Simulation summary

We ran OFR2 on Ba3PbTa2O9 (P-3m1) and found that its volume of the unit cell is 235.2 Å³ and its number of atoms in the cell is 15.
We ran DFT-r2SCAN on Ti13Ir8Al9 (R3m) and found that its unit cell volume (hexagonal axes, Z = 3) is 1395 Å³.
We ran DFT-PBEsol on MoW4Ge3Si7 (Cm) and found that its unit cell volume is 414.1 Å³ and its number of atoms in the cell is 30.
We ran DFT-r2SCAN on L12 Ir3Sc and found that its cell volume (4 atoms) is 60.16 Å³.
We ran DFT-PBEsol on F6O4PbZr3 (No. 225) and found that its cell volume (Z = 8) is 1296 Å³.
When Bi-2234 (Bi2Ca3Cu4O12Sr2) is calculated with r²SCAN+rVV10, the volume of the unit cell (Z = 2) is 611.3 Å³ and the volume per atom is 13.29 Å³.
When AgAl3IrMo3 (No. 156) is calculated with BLYP, the cell volume (Z = 1) is 140.0 Å³ and the volume per atom is 17.50 Å³.
When BiO4V (No. 20) is calculated with DFT-r2SCAN, the volume of the conventional unit cell (Z = 4) is 385.0 Å³.
We ran DFT-PBEsol on C2HfSi (No. 156) and found that its cell volume (Z = 3) is 155.3 Å³.
When AlNiRu2 (No. 225) is calculated with SevenNet-l3i5 (machine-learned potential), the cell volume is 207.6 Å³ and the number of formula units Z is 4.
When α-B3BiO6 (No. 5) is calculated with r²SCAN+D3, the unit-cell volume (20 atoms) is 219.6 Å³ and the volume per atom is 10.98 Å³.
We ran r²SCAN+rVV10 on VCu3 (Fm-3m) and found that its volume of the conventional unit cell (16 atoms) is 188.4 Å³ and its volume per atom is 11.77 Å³.
We ran DFT (LDA) on Ba2H4Rh (No. 139) and found that its volume of the conventional unit cell (Z = 2) is 232.0 Å³.
When BaGaNiPd (No. 160) is calculated with BEEF-vdW, the conventional cell volume (hexagonal axes, Z = 3) is 278.0 Å³.
We ran r²SCAN+SOC on BOs (No. 71) and found that its volume of the conventional unit cell is 83.94 Å³ and its number of atoms in the cell is 8.
We ran DFT-PBE on Au2Mn (No. 139) and found that its conventional cell volume (Z = 2) is 101.3 Å³.
When Cu3IrZn8 (No. 221) is calculated with DFT-r2SCAN, the cell volume (12 atoms) is 189.1 Å³.
When MnSi2 (I4/mmm) is calculated with PET-OMat-S (machine-learned potential), the cell volume (6 atoms) is 71.01 Å³.
When BiLa2SbY2 (No. 74) is calculated with DFT-r2SCAN, the volume of the unit cell is 770.3 Å³ and the number of atoms in the cell is 24.
We ran DFT-r2SCAN on AlLaLuMg (No. 216) and found that its cell volume V is 415.4 Å³ and its number of formula units Z is 4.
When Li2N2Sn (No. 164) is calculated with MACE-MPA-0 (machine-learned potential), the cell volume V (Z = 1) is 51.76 Å³.
We ran DFT-HSE06 on AsCrMoP3 (No. 8) and found that its unit cell volume is 166.6 Å³ and its number of formula units Z is 2.
When Cr3MoO8 (No. 3) is calculated with r²SCAN+U, the volume of the unit cell (12 atoms) is 119.9 Å³.
When Ag2NaZn3 (No. 191) is calculated with DFT-r2SCAN, the cell volume (6 atoms) is 107.6 Å³.